Simulation summary

Task: estimate the r²SCAN and HSE06 result for CuSbAsO6 (C2/c, No. 15).
Answer: electronic part of the relative permittivity (εel) 3.96, ε0 − ε∞ 6.75, index of refraction (n) 1.99, n_max − n_min 0.149, normal-incidence reflectivity from ε∞ 0.110 and optical polarizability 11.6 Å³ per formula unit

Q: What does r²SCAN with HSE06 band edges give for vanadium substituting for germanium in GeSiO4 (P3121, No. 152)?
A: The emission FWHM at 300 K for hole capture in charge state 0 is 0.82 eV.

Task: estimate the r²SCAN+U result for NiSnTeO6 (P-31c, No. 163).
Answer: rate of change of the band gap with pressure 36.3 meV/GPa, calculated V(dE_g/dV) -7.10 eV, calculated logarithmic volume derivative of the minimum direct bandgap -7.10 eV, logarithmic derivative of the magnetic moment with respect to volume -0.03 and hydrostatic bulk modulus 196 GPa

Task: estimate the r²SCAN result for TaNb14Sn (P4/mmm, No. 123).
Answer: free-carrier plasma frequency 5.21 eV, Fermi velocity vF (rms) 4.01 ×10⁵ m/s, ρ·λ 7.84 ×10⁻¹⁶ Ω m², ωp,min 5.21 eV, largest intraband plasma frequency 5.22 eV and product of bulk resistivity and mean free path (ρ0λ) along the optimal axis 7.66 ×10⁻¹⁶ Ω m²

Q: What does r²SCAN give for LiTmSiO4 (Pnma, No. 62)?
A: The elastic modulus c11 is 156 GPa, the elastic modulus c12 is 70.7 GPa, the elastic modulus c13 is 43.9 GPa, the elastic modulus c22 is 206 GPa, the elastic modulus c23 is 64.8 GPa and the elastic modulus c33 is 179 GPa.

Task: estimate the r²SCAN result for LiY2Cu2 (P4/mbm, No. 127) (external pressure of 2 GPa) (remark: doubtful).
Answer: density of states within about 0.2 eV of the Fermi energy 0.786 states/eV per atom

Task: estimate the r²SCAN result for BaHI3O9 (P21/c, No. 14).
Answer: Vzz(Ba) -5.87 ×10²¹ V/m², η of the EFG at Ba 0.67, magnitude of the Ba quadrupole coupling constant 33.5 MHz, highest Ba NQR frequency 17.9 MHz, Vzz(H) 3.71 ×10²¹ V/m² and η of the EFG at H 0.06

Task: estimate the r²SCAN+U result for LiCr2VO6 (R3, No. 146).
Answer: hole effective density of states (Nv) at 300 K 1.7e+20 cm⁻³, E(VB) − E(VB−1) in the spin channel of the valence-band maximum 0.12 eV and absolute energy difference between the majority- and minority-spin VBMs 1.43 eV

Task: estimate the r²SCAN result for V12As7 (P-6, No. 174).
Answer: g(EF) 0.49 per eV per atom

Task: estimate the r²SCAN+rVV10 result for Tl3Y3NpS8 (R-3m, No. 166).
Answer: Np spin moment magnitude (with SOC) 2.77 Bohr magnetons

Q: What does r²SCAN give for Ga2S3 (Imm2, No. 44)?
A: The Vzz(Ga) is -6.00 ×10²¹ V/m², the η of the EFG at Ga is 0.14, the magnitude of the Ga quadrupole coupling constant is 24.8 MHz and the highest Ga NQR frequency is 12.4 MHz.

Q: What does r²SCAN give for LaPuO2Te (I4mm, No. 107)?
A: The Pu spin moment magnitude (with SOC) is 4.13 Bohr magnetons and the net spin magnetisation including spin-orbit coupling is 4.84 μB per formula unit.

Q: What does r²SCAN give for KAu2P2 (I4/mmm, No. 139) (in the KRh2P2 lattice)?
A: The density of states within about 0.2 eV of the Fermi energy is 0.550 states/eV per atom, the intraband plasma frequency ωp (isotropic average) is 4.321 eV, the intraband plasma energy for polarisation parallel to the basal plane is 4.625 eV, the intraband plasma energy for polarisation parallel to the c axis is 3.636 eV, the ρ0λ averaged over transport directions is 13.95 10⁻¹⁶ Ω m² and the in-plane ρ0 × λ (⊥ c) is 11.76 10⁻¹⁶ Ω m².

Task: estimate the r²SCAN result for AuGaSn (P-1, No. 2).
Answer: C_abs/V of a small sphere in water (400–700 nm) 9.2 μm²/μm³ and C_abs/V of a small sphere in water (700–1350 nm) 3.0 μm²/μm³

Task: estimate the r²SCAN result for Ba5Rh3 (P63/mcm, No. 193).
Answer: (ρλ)_max (worst transport axis) 45.3 ×10⁻¹⁶ Ω m²

Q: What does r²SCAN give for ZrCuGeP(112) (P4/nmm, No. 129) (outermost layer P, subsurface Zr2Cu2Ge2)?
A: The surface energy is 1.34 J m-2.

Task: estimate the r²SCAN result for AgBi2S3F (P21/m).
Answer: energy separation between the two highest valence bands 0.00 eV

Q: What does r²SCAN give for Ag2BiSbSe4 (Imma, No. 74)?
A: The calculated Eg is 0.39 eV.

Task: estimate the HSE06 + SOC result for holes in YAlTiO5 (Pbam) (remark: The holes are so heavy that they may hop rather than move in bands, which the calculation assumes).
Answer: (PF/τ)_max (300 K) 11 ×10¹⁰ W/(m K² s), (PF/τ)_max (600 K) 12 ×10¹⁰ W/(m K² s) and (PF/τ)_max (900 K) 14 ×10¹⁰ W/(m K² s)

Q: What does HSE give for neutral antisite lanthanum on the copper sublattice (9-fold site) in MgLaCu (P-62m, No. 189) (27-site supercell, all Δμ = 0 relative to the elemental phases) (remark: doubtful: it includes the strain energy of another functional's geometry)?
A: The energy of formation is 1.35 eV.

Q: What does AM05 give for ZrNi3Zn2(10-10) (P-3m1, No. 164) (10.8 Å thick film) (remark: doubtful: it includes the strain energy of another functional's geometry)?
A: The surface energy is 2.47 J m-2.

Q: What does r²SCAN+U give for SrAg2NpCl8 (P-1, No. 2)?
A: The magnetic moment at the Np site is 2.88 Bohr magnetons.

Task: estimate the HSE result for HfMoSi (P-62m, No. 189).
Answer: density of states within about 0.2 eV of the Fermi energy 0.710 states/eV per atom

Task: estimate the HSE result for chlorine substituting for carbon neighboring nitrogen in an interstitial position in 4H-SiC (P63mc, No. 186).
Answer: metastable E(+/0) - E_VBM 1.19 eV and metastable E_CBM - E(+/0) 1.96 eV